DFT results

monoclinic Pr(SO4)Cl (P2_1/c); DFT-r2SCAN; electron DOS mass m_de 1.5 mₑ; effective density of states at the conduction band edge at 300 K 4.5e+19 cm^-3; E_CB2 − E_CB1 0.51 eV; effective mass (holes) 2.3 mₑ; hole DOS mass m_dh 3.5 mₑ; effective density of states in the valence band at 300 K 1.6e+20 cm^-3
triclinic vanadium(III) oxide (V2O3) (P-1); r²SCAN+U; electron DOS mass m_de 17 mₑ; effective density of states at the conduction band edge at 300 K 1.8e+21 cm^-3; energy separation to the next conduction band of the same spin 0.03 eV; effective mass (holes) 26 mₑ; hole DOS mass m_dh 10 mₑ; effective density of states in the valence band at 300 K 8.1e+20 cm^-3
tetragonal K2CuIBr6 (I4/mmm); r²SCAN+rVV10; electron DOS mass m_de 1.1 mₑ; effective density of states at the conduction band edge at 300 K 2.9e+19 cm^-3; E_CB2 − E_CB1 0.00 eV; effective mass (holes) 0.13 mₑ; hole DOS mass m_dh 0.24 mₑ; effective density of states in the valence band at 300 K 3e+18 cm^-3
Li4Cr3VO8 (P2/m); r²SCAN+U; electron DOS mass m_de 22 mₑ; effective density of states at the conduction band edge at 300 K 2.6e+21 cm^-3; energy separation to the next conduction band of the same spin 1.05 eV; effective mass (holes) 21 mₑ; hole DOS mass m_dh 17 mₑ; effective density of states in the valence band at 300 K 1.8e+21 cm^-3
AgCuAsO4 (I-4); DFT-r2SCAN; electron DOS mass m_de 11 mₑ; effective density of states at the conduction band edge at 300 K 8.9e+20 cm^-3; energy separation to the next conduction band of the same spin 0.69 eV; effective mass (holes) 3.5 mₑ; hole DOS mass m_dh 5.5 mₑ; effective density of states in the valence band at 300 K 3.3e+20 cm^-3
cubic cesium manganese trifluoride; r²SCAN+U; electron DOS mass m_de 0.45 mₑ; effective density of states at the conduction band edge at 300 K 7.7e+18 cm^-3; energy separation to the next conduction band of the same spin 0.78 eV; effective mass (holes) 15 mₑ; hole DOS mass m_dh 38 mₑ; effective density of states in the valence band at 300 K 6e+21 cm^-3
Bi5CuS8 (F-43m); r²SCAN+rVV10; electron DOS mass m_de 0.85 mₑ; effective density of states at the conduction band edge at 300 K 2e+19 cm^-3; E_CB2 − E_CB1 0.41 eV; effective mass (holes) 1.8 mₑ; hole DOS mass m_dh 10 mₑ; effective density of states in the valence band at 300 K 8.3e+20 cm^-3
Ag3VO4 (Pmn21); DFT-r2SCAN; electron DOS mass m_de 0.86 mₑ; effective density of states at the conduction band edge at 300 K 2e+19 cm^-3; E_CB2 − E_CB1 1.33 eV; effective mass (holes) 3.1 mₑ; hole DOS mass m_dh 4.9 mₑ; effective density of states in the valence band at 300 K 2.7e+20 cm^-3
C12H9Cl5FeN3P3 (P21/m); r²SCAN+rVV10; electron DOS mass m_de 4.6 mₑ; effective density of states at the conduction band edge at 300 K 2.5e+20 cm^-3; E_CB2 − E_CB1 0.00 eV; hole DOS mass m_dh 22 mₑ; effective density of states in the valence band at 300 K 2.6e+21 cm^-3; energy separation ΔE to the next valence band 0.00 eV
CsKTeF6 (P3); DFT-r2SCAN; electron DOS mass m_de 2.9 mₑ; effective density of states at the conduction band edge at 300 K 1.2e+20 cm^-3; E_CB2 − E_CB1 0.29 eV; effective mass (holes) 17 mₑ; hole DOS mass m_dh 12 mₑ; effective density of states in the valence band at 300 K 1.1e+21 cm^-3
monoclinic KFePaO5 (C2/c); r²SCAN+U; electron DOS mass m_de 1.1 mₑ; effective density of states at the conduction band edge at 300 K 2.8e+19 cm^-3; energy separation to the next conduction band of the same spin 0.38 eV; effective mass (holes) 4.0 mₑ; hole DOS mass m_dh 4.4 mₑ; effective density of states in the valence band at 300 K 2.3e+20 cm^-3
monoclinic Na3WF7 (Cm); r²SCAN+U; electron DOS mass m_de 4.6 mₑ; effective density of states at the conduction band edge at 300 K 2.5e+20 cm^-3; energy separation to the next conduction band of the same spin 0.14 eV; energy of the opposite-spin conduction band minimum above the CBM 0.24 eV; effective mass (holes) 38 mₑ; hole DOS mass m_dh 23 mₑ
monoclinic Cs2RbCeF6 (P2_1/c); r²SCAN+U; electron DOS mass m_de 16 mₑ; effective density of states at the conduction band edge at 300 K 1.6e+21 cm^-3; energy separation to the next conduction band of the same spin 0.00 eV; energy of the opposite-spin conduction band minimum above the CBM 0.02 eV; hole DOS mass m_dh 28 mₑ; effective density of states in the valence band at 300 K 3.7e+21 cm^-3
rhombohedral RbAsPo2 (R-3m); r²SCAN+rVV10; electron DOS mass m_de 0.084 mₑ; effective density of states at the conduction band edge at 300 K 6.1e+17 cm^-3; E_CB2 − E_CB1 1.57 eV; effective mass (holes) 0.86 mₑ; hole DOS mass m_dh 4.6 mₑ; effective density of states in the valence band at 300 K 2.5e+20 cm^-3
tetragonal Rb2CuBr2Cl4 (I4/mmm); r²SCAN+rVV10; electron DOS mass m_de 1.4 mₑ; effective density of states at the conduction band edge at 300 K 4.3e+19 cm^-3; energy separation to the next conduction band of the same spin 0.04 eV; effective mass (holes) 1.6 mₑ; hole DOS mass m_dh 4.6 mₑ; effective density of states in the valence band at 300 K 2.5e+20 cm^-3
monoclinic Li3NpSe4 (P2/c); DFT-r2SCAN; electron DOS mass m_de 5.5 mₑ; effective density of states at the conduction band edge at 300 K 3.3e+20 cm^-3; energy separation to the next conduction band of the same spin 0.00 eV; effective mass (holes) 2.2 mₑ; hole DOS mass m_dh 3.0 mₑ; effective density of states in the valence band at 300 K 1.3e+20 cm^-3
rhombohedral Y2SiCl2 (R-3m); r²SCAN+rVV10; electron DOS mass m_de 1.8 mₑ; effective density of states at the conduction band edge at 300 K 5.8e+19 cm^-3; E_CB2 − E_CB1 2.22 eV; effective mass (holes) 0.98 mₑ; hole DOS mass m_dh 2.4 mₑ; effective density of states in the valence band at 300 K 9.4e+19 cm^-3
monoclinic Rb2Pb2Te2Se (C2/m); r²SCAN+rVV10; electron DOS mass m_de 0.98 mₑ; effective density of states at the conduction band edge at 300 K 2.4e+19 cm^-3; E_CB2 − E_CB1 0.23 eV; effective mass (holes) 0.52 mₑ; hole DOS mass m_dh 1.2 mₑ; effective density of states in the valence band at 300 K 3.2e+19 cm^-3
tetragonal SrVO3 (P4/mbm); r²SCAN+U; electron DOS mass m_de 1.9 mₑ; effective density of states at the conduction band edge at 300 K 6.8e+19 cm^-3; energy separation to the next conduction band of the same spin 0.71 eV; effective mass (holes) 3.4 mₑ; hole DOS mass m_dh 19 mₑ; effective density of states in the valence band at 300 K 2.1e+21 cm^-3
monoclinic Na2HAsO4 (P2_1); DFT-r2SCAN; electron DOS mass m_de 0.49 mₑ; effective density of states at the conduction band edge at 300 K 8.6e+18 cm^-3; E_CB2 − E_CB1 2.21 eV; effective mass (holes) 8.1 mₑ; hole DOS mass m_dh 7.2 mₑ; effective density of states in the valence band at 300 K 4.9e+20 cm^-3
AgZn3(CO3)4 (C2); DFT-r2SCAN; electron DOS mass m_de 7.1 mₑ; effective density of states at the conduction band edge at 300 K 4.7e+20 cm^-3; energy separation to the next conduction band of the same spin 4.15 eV; effective mass (holes) 3.8 mₑ; hole DOS mass m_dh 6.0 mₑ; effective density of states in the valence band at 300 K 3.7e+20 cm^-3
triclinic Ca3GeSi2O9 (P-1); DFT-r2SCAN; electron DOS mass m_de 0.51 mₑ; effective density of states at the conduction band edge at 300 K 9.2e+18 cm^-3; E_CB2 − E_CB1 1.57 eV; effective mass (holes) 7.9 mₑ; hole DOS mass m_dh 8.2 mₑ; effective density of states in the valence band at 300 K 5.9e+20 cm^-3
cubic CaNpF6 (Fm-3m); DFT-r2SCAN; electron DOS mass m_de 28 mₑ; effective density of states at the conduction band edge at 300 K 3.6e+21 cm^-3; energy separation to the next conduction band of the same spin 0.18 eV; energy of the opposite-spin conduction band minimum above the CBM 0.23 eV; hole DOS mass m_dh 40 mₑ; effective density of states in the valence band at 300 K 6.4e+21 cm^-3
monoclinic C6H20N2S6 (P2/c); r²SCAN+rVV10; electron DOS mass m_de 2.6 mₑ; effective density of states at the conduction band edge at 300 K 1e+20 cm^-3; E_CB2 − E_CB1 0.00 eV; effective mass (holes) 2.7 mₑ; hole DOS mass m_dh 2.4 mₑ; effective density of states in the valence band at 300 K 9.2e+19 cm^-3
rhombohedral ErHBr2 (R3m); r²SCAN+rVV10; electron DOS mass m_de 4.2 mₑ; effective density of states at the conduction band edge at 300 K 2.1e+20 cm^-3; E_CB2 − E_CB1 0.16 eV; effective mass (holes) 1.2 mₑ; hole DOS mass m_dh 1.6 mₑ; effective density of states in the valence band at 300 K 5.3e+19 cm^-3
monoclinic RbLi3Se2 (C2/m); DFT-r2SCAN; electron DOS mass m_de 0.31 mₑ; effective density of states at the conduction band edge at 300 K 4.4e+18 cm^-3; E_CB2 − E_CB1 1.02 eV; effective mass (holes) 1.6 mₑ; hole DOS mass m_dh 5.3 mₑ; effective density of states in the valence band at 300 K 3e+20 cm^-3
tetragonal CsTbTe4 (P4/nbm); r²SCAN+rVV10; electron DOS mass m_de 2.3 mₑ; effective density of states at the conduction band edge at 300 K 8.8e+19 cm^-3; E_CB2 − E_CB1 0.20 eV; effective mass (holes) 0.39 mₑ; hole DOS mass m_dh 0.94 mₑ; effective density of states in the valence band at 300 K 2.3e+19 cm^-3
triclinic CrSnSe2 (P1); DFT-r2SCAN; electron DOS mass m_de 2.2 mₑ; effective density of states at the conduction band edge at 300 K 8.2e+19 cm^-3; energy separation to the next conduction band of the same spin 0.15 eV; effective mass (holes) 0.93 mₑ; hole DOS mass m_dh 1.3 mₑ; effective density of states in the valence band at 300 K 3.7e+19 cm^-3
trigonal GaSnSbO6 (P-31c); DFT-r2SCAN; electron DOS mass m_de 0.22 mₑ; effective density of states at the conduction band edge at 300 K 2.6e+18 cm^-3; E_CB2 − E_CB1 2.90 eV; effective mass (holes) 5.7 mₑ; hole DOS mass m_dh 22 mₑ; effective density of states in the valence band at 300 K 2.6e+21 cm^-3
orthorhombic Ba3ThF10 (Cmcm); DFT-r2SCAN; electron DOS mass m_de 1.6 mₑ; effective density of states at the conduction band edge at 300 K 5e+19 cm^-3; E_CB2 − E_CB1 0.01 eV; effective mass (holes) 5.0 mₑ; hole DOS mass m_dh 9.5 mₑ; effective density of states in the valence band at 300 K 7.4e+20 cm^-3
alpha-lithium aluminium hydride; DFT-r2SCAN; electron DOS mass m_de 1.2 mₑ; effective density of states at the conduction band edge at 300 K 3.3e+19 cm^-3; E_CB2 − E_CB1 0.00 eV; effective mass (holes) 1.1 mₑ; hole DOS mass m_dh 1.9 mₑ; effective density of states in the valence band at 300 K 6.4e+19 cm^-3
tetragonal lithium peroxide (Li2O2) (P4_2/mnm); DFT-r2SCAN; electron DOS mass m_de 2.2 mₑ; effective density of states at the conduction band edge at 300 K 7.9e+19 cm^-3; E_CB2 − E_CB1 0.00 eV; effective mass (holes) 2.9 mₑ; hole DOS mass m_dh 2.8 mₑ; effective density of states in the valence band at 300 K 1.2e+20 cm^-3